Computed values

| crystal | symmetry | functional | remark | result |
|---|---|---|---|---|
| cubic perovskite CaNbO3 | - | SevenNet-0 (machine-learned potential) | - | volume of the unit cell 66.33 Å³; number of formula units Z 1; volume per atom 13.27 Å³ |
| Au4CuGaAs | P4/mmm, tetragonal | GGA-PBEsol | - | volume of the unit cell 120.3 Å³; number of formula units Z 1 |
| TaAsP | P2/m, monoclinic | GGA-PBE | - | volume of the unit cell (Z = 4) 206.6 Å³ |
| NbV2C2 | R-3m, rhombohedral | GGA-PBEsol | - | volume of the unit cell (hexagonal axes, Z = 3) 163.6 Å³; volume per atom 10.91 Å³ |
| perovskite LaTiO3 | Pnma, orthorhombic | r²SCAN | - | volume of the unit cell (20 atoms) 246.3 Å³ |
| PbZnSe2 | P-6m2 | PBE+D3(BJ) | - | volume of the unit cell 246.3 Å³; number of atoms in the cell 8 |
| AuInSn | F-43m, cubic | PET-OMAD-S (machine-learned potential) | - | volume of the unit cell (Z = 4) 287.8 Å³ |
| ScCuV2O7 | C2, monoclinic | GGA-PBEsol | doubtful: it relaxed to a cell whose proportions differ from the given one's by over 8% | volume of the unit cell (22 atoms) 271.3 Å³ |
| zincblende ZnS | - | Stillinger-Weber (force field) | - | volume of the unit cell 158.0 Å³; number of formula units Z 4 |
| WCr5 | Cmmm, orthorhombic | GGA-PBEsol | doubtful: it relaxed to a cell whose proportions differ from the given one's by over 8% | volume of the unit cell (Z = 2) 144.1 Å³ |
| KB3O5 | C2 | HSE | - | volume of the unit cell (Z = 2) 221.2 Å³; volume per atom 12.29 Å³ |
| NbZr2 | P6/mmm, hexagonal | r²SCAN+D3(BJ)-ATM | - | volume of the unit cell 62.36 Å³; number of formula units Z 1; volume per atom 20.79 Å³ |